{"compound": "AlYAs2", "space_group": "I4/mcm", "method": "r2SCAN+rVV10", "net magnetization [μB per atom]": 0.00}
{"compound": "AgCdBr4", "space_group": "P2/m", "method": "hybrid DFT (HSE06)", "theoretical minimum direct band gap [eV]": 1.07}
{"compound": "Tl3AsS4 fangite", "system": "structure from r2SCAN with the rVV10 vdW correction", "lab value": "band gap = 1.8 eV", "method": "G₀W₀@HSE06", "theoretical band gap E_g [eV]": 2.75}
{"compound": "NpOS", "space_group": "P4/nmm", "method": "DFT (r2SCAN)", "d_NN(Np–O) [Å]": 2.32, "d_NN(Np–S) [Å]": 2.93}
{"compound": "Ga2InCa5", "space_group": "I4/mcm", "method": "DFT (r2SCAN)", "shear modulus [GPa]": 20.4, "Young's modulus of elasticity [GPa]": 50.5, "Poisson coefficient": 0.24, "crystallographic density D_x [g cm⁻³]": 3.11, "bulk modulus −V(∂P/∂V) [GPa]": 32.2, "universal elastic anisotropy index": 1.0}
{"compound": "CuLaBaS3", "space_group": "Pnma", "method": "r2SCAN+rVV10", "splitting of the top two valence bands [eV]": 0.00}
{"compound": "hexagonal Si3N4 (0001)/cubic CaF2 (111)", "method": "r2SCAN+rVV10", "work of interfacial separation [J/m^2]": 1.99, "minimum interfacial distance [Å]": 1.70, "interface dipole potential step ΔV [eV]": 2.20}
{"compound": "Ti2Sr2As2OF2", "space_group": "I4/mmm", "method": "DFT (PBEsol)", "atomic volume [Å^3/atom]": 17.2}
{"compound": "amorphous silicon magnesium boron oxynitride (Si0.52Mg0.31B0.17O1.108N0.331)", "method": "r2SCAN with HSE06's shift", "remark": "a learned potential made the glass", "theoretical Tauc-plot optical bandgap [eV]": 5.467, "refractive index (633 nm)": 1.637}
{"compound": "CuSrLiF6", "space_group": "P312", "system": "O_F, site fraction 1/18", "method": "r2SCAN+rVV10", "net magnetic moment of the simulation cell (spin only) [μB]": 7, "largest single-site spin moment (m_max) [μB]": 1.240}
{"compound": "Bi2Al2Ca", "space_group": "R-3m", "method": "DFT (r2SCAN)", "crystallographic density D_x [g cm⁻³]": 5.594, "mean nearest-neighbor separation [Å]": 2.796, "unit cell dimension a [Å]": 4.423, "unit cell dimension c [Å]": 26.91, "mean distance d_avg of the 3 nearest atoms from the Bi site [Å]": 2.795}
{"compound": "La2YIn3Te6", "space_group": "C2/m", "method": "DFT (r2SCAN)", "remark": "doubtful", "electron effective mass m* [m_0]": 0.65}